1. InMnAsSe (R3m): r²SCAN density-of-states mass of the electrons 0.13 mₑ, electron mass in the lightest direction 0.09 mₑ, electron mass in the heaviest direction 0.28 mₑ, electrons' distance to the next band at their edge 1.20 eV, density-of-states mass of the holes 0.98 mₑ, hole mass in the lightest direction 0.37 mₑ
2. boron-doped silicon grown at 900 °C with a dopant concentration of 10^20.33 cm⁻³: VASP (PBEsol with hybrid band edges) log10 of the holes per cm³ 20.33, acceptor level 0.0274 eV, log10 of the compensating charge per cm³ 14.03, supersaturation 0.476 eV
3. BaDy2O4 (Pnma): r²SCAN density 8.03 g/cm³, energy above competing phases -7 meV/atom
4. Tc2TiO6 (P-31m): r²SCAN density 5.98 g/cm³, energy above competing phases 40 meV/atom, cohesive energy 5.99 eV/atom
5. wurtzite GaN: PBEsol lowest optical phonon at the zone centre (negative if imaginary) 133.6 cm⁻¹
6. sphalerite (ZnS): DD-RSH-CAM with spin-orbit coupling calculated band gap 4.0 eV; vs measured: band gap = 3.68 eV (cubic, 298 K)
7. NbMnNi2Sb2 (P-4m2): r2SCAN+rVV10 density 8.06 g/cm³, energy above competing phases 54 meV/atom, cohesive energy 4.59 eV/atom, states at Fermi level 0.47 per eV per atom
8. Ir3Rh2Sr2B4 (C2/m): r²SCAN net magnetic moment 0.0 μB/atom
9. Al3PAsSb (Imm2): PBEsol (remark: doubtful) mean electronic relative permittivity 10.28, mean lattice thermal conductivity at 300 K 26.45 W/(m K), mean lattice thermal conductivity at 300 K with a single isotope of each element 26.75 W/(m K), long-wavelength refractive index (mean over directions) 3.206
10. Al2InN3 (P3m1): PBEsol volume 12 Å³/atom
11. TiAg (I4_1/amd): optB88-vdW density of states within about 0.2 eV of the Fermi level 0.958 states/eV per atom, mean Fermi velocity 2.737 10⁵ m/s, spin polarisation near the Fermi level 41.30 %, largest spin moment on one atom 1.089 μB
12. SnBrF (P4/nmm): HSE06 calculated band gap 2.7 eV
13. GaBP2 (R3m): PBE+D3(BJ) (remark: doubtful) static dielectric constant 11
14. L21 GaCu2Sc: PBEsol calculated band gap 0.0 eV
15. TiTaC2 (P4/mmm): PET-MAD-S 1.6 (machine-learned potential) formation energy -0.9 eV/atom
16. TaZrC2 (P4/mmm): PBEsol elastic constant C13 108.7 GPa, elastic constant C33 670.6 GPa, elastic constant C44 184.6 GPa, Poisson's ratio (Hill average) 0.205, longitudinal speed of sound in a polycrystal 7.391 km/s, transverse speed of sound in a polycrystal 4.502 km/s
17. Sn2S3Se (Cm), isolated sheet, 2 layers: MACE-MPA-0+D3(BJ) (machine-learned potential) cleavage energy 0.4 J/m2
18. Pt3SbP (P4mm): r²SCAN net magnetic moment 0.0 μB/atom
19. Ga2Sb2Te5 (P-3m1): r2SCAN+rVV10 net magnetic moment 0.0 μB/atom
20. Be2MgCl6 (C2/c): HSE06 calculated least direct gap 7.08 eV
21. gallium-doped germanium grown at 700 °C with a dopant concentration of 10^20.29 cm⁻³: VASP (PBEsol with hybrid band edges) log10 of the holes per cm³ 20.29
22. HgMgSe2 (R3m): PBEsol formation energy -0.7 eV/atom
23. double perovskite CaSr2TeO6: Boltzmann equation in r2SCAN mean lattice thermal conductivity at 300 K by the Boltzmann equation in r2SCAN 2.74 W/(m K)
24. PdNbP (Pnma): r²SCAN shear modulus 60 GPa, Young's modulus 162 GPa